Computed values

lanthanum titanium vanadium oxide La2TiVO6 (P2_1/c), at 600 kelvin
functional: r²SCAN+U
lattice thermal conductivity κL in the a direction: 2.8 W m-1 K-1
phonon thermal conductivity along b: 2.3 W m-1 K-1
κ_lat (c axis): 2.9 W m-1 K-1

tungsten molybdenum nitride WMo3N6 (P6_3/mcm), rich: N
functional: DFT (r2SCAN)
E_surf for the lowest-energy termination of the most easily formed face in the N-rich limit: 2.26 J m⁻²

lithium hafnium nitride LiHf2N3 (Cmcm)
functional: DFT (r2SCAN)
ρ_calc: 8.36 g/cm^3
ΔE vs. competing phases: 116 meV per atom
cohesive energy: 6.44 eV/atom

Y2As4O9 (P-1)
functional: DFT (r2SCAN)
bulk modulus: 42 GPa

crystalline Ta electrode on a-HfSiO4, with 7 O/nm² at the interface
functional: DFT (r2SCAN)
remark: a learned potential made the glass
work function of the metal surface exposed by separating the interface: 4.636 eV
ideal work of separation with unrelaxed surfaces: 1.141 J m⁻²

TiV4C (I4/mmm)
functional: DFT-PBEsol
ρ_calc: 6.02 g/cm^3
ΔE vs. competing phases: 28 meV per atom
N(EF): 1.11 per eV per atom

NiZr4(PO4)6 (Pc)
functional: r²SCAN+U
NV (300 K): 1.4e+21 per cm³
valence-band separation Ev1 − Ev2 within the VBM spin channel: 0.00 eV
E_VBM − E_VBM(opposite spin): 0.00 eV

NiSi2P3 (Imm2)
functional: DFT (r2SCAN)
volume: 17 Å^3/atom